formula	symmetry	system	functional	remark	result
MoAgAsS(0001) slab	No. 186	-	r²SCAN	may be polar	surface energy 0.81 J/m²
Ruddlesden-Popper Ba₄Zr₃S₁₀	No. 139	uniaxial strain ∥ [110]: +3%	CHGNet 0.3.0 (machine-learned potential)	-	volume 27.1 Å³ per atom
Hf(CN₂)₂	No. 60	p-type conduction	r²SCAN+SOC	-	Seebeck coefficient at 900 K (doping 1e+18 per cm³) 722 μV/K; Seebeck coefficient at 900 K (doping 1e+19 per cm³) 524 μV/K; Seebeck coefficient at 900 K (doping 1e+20 per cm³) 328 μV/K; Seebeck coefficient at 900 K (doping 1e+21 per cm³) 142 μV/K
C₁₀H₁₁NO₂	No. 4	-	r²SCAN+rVV10	-	nearest neighbours (C–H) 1.09 Å; nearest neighbours (C–N) 1.15 Å; nearest neighbours (C–O) 1.24 Å; nearest neighbours (C–C) 1.36 Å
Li₂GeSe₃	No. 44	+1% (001) biaxial strain	GGA-PBEsol	-	lowest optical phonon at the zone centre (negative if imaginary) 41.42 cm⁻¹
YZn₃P₃	No. 194	-	r²SCAN	-	mean Bader charge (Y) 1.86 e; mean Bader charge (Zn) 0.67 e; mean Bader charge (P) -1.29 e
La₃Ag₃Sb₄	No. 220	-	r²SCAN+rVV10	-	mean Bader basin volume (La) 22.8 Å³; mean Bader basin volume (Ag) 21.3 Å³; mean Bader basin volume (Sb) 32.8 Å³
Ti₃TaN₂	No. 63	-	r²SCAN	-	colour CIELAB (L*) 77; colour CIELAB (a*) 0.00; colour CIELAB (b*) 2; colour CIELAB (C*) 2